Calculated properties

- Mo3N2Zr in Amm2, #38: HSE unit-cell volume 154.8 Å³, number of atoms in the cell 12
- Zr2Nb2C3As in P63/mmc: GGA-PBEsol volume of the conventional unit cell 213.3 Å³, number of atoms in the cell 16, volume per atom 13.33 Å³
- TiBe in Pm-3m: r2SCAN+rVV10 cell volume V 24.98 Å³, number of formula units Z 1
- CuLa2S4 in P21/c, #14: r2SCAN+rVV10 cell volume V (Z = 4) 612.6 Å³, volume per atom 21.88 Å³